First-principles data

Q: What does PBEsol+DMFT give for trigonal ZrPd2P2 in P-3m1?
A: The electronic heat capacity coefficient γ is 8.175 mJ/(mol K²).

Task: estimate the r2SCAN result for orthorhombic YZrGe4 in Amm2.
Answer: energy above hull 6 meV/atom, cohesive energy 4.87 eV/atom, states at Fermi level 0.26 per eV per atom, unenhanced Sommerfeld coefficient 3.66 mJ/(mol K²) and density 6.59 g/cm³

Q: What does r²SCAN+rVV10 give for hexagonal Y8PdS3 in P63mc?
A: The energy above hull is 107 meV/atom, the cohesive energy is 5.25 eV/atom, the states at Fermi level is 0.60 per eV per atom, the unenhanced Sommerfeld coefficient is 16.9 mJ/(mol K²) and the density is 4.71 g/cm³.

Task: estimate the r2SCAN result for CoIr2Pd in R-3m.
Answer: energy above hull 71 meV/atom, cohesive energy 5.71 eV/atom, states at Fermi level 1.22 per eV per atom, unenhanced Sommerfeld coefficient 11.52 mJ/(mol K²), density 16.68 g/cm³ and formation energy with spin-orbit coupling 0.050 eV/atom

Task: estimate the r2SCAN result for Mg2CoIr5B2 in P4/mbm.
Answer: vibrational entropy (50 K) 25 J/(mol K), vibrational entropy (100 K) 87 J/(mol K), vibrational entropy (200 K) 198 J/(mol K), vibrational entropy (298 K) 279 J/(mol K), vibrational entropy (600 K) 440 J/(mol K) and vibrational entropy (1000 K) 564 J/(mol K)

Q: What does r2SCAN give for orthorhombic V13Fe3 in Amm2?
A: The energy above hull is 19 meV/atom, the cohesive energy is 4.72 eV/atom, the states at Fermi level is 0.93 per eV per atom, the unenhanced Sommerfeld coefficient is 34.9 mJ/(mol K²) and the density is 6.79 g/cm³.

Q: What does PBEsol+DMFT give for tetragonal Co2Pt2IrAl in P4mm?
A: The electronic heat capacity coefficient γ is 108.54 mJ/(mol K²).

Task: estimate the PBEsol+DMFT result for orthorhombic Nb3Pd in Cmmm.
Answer: electronic heat capacity coefficient γ 9.012 mJ/(mol K²)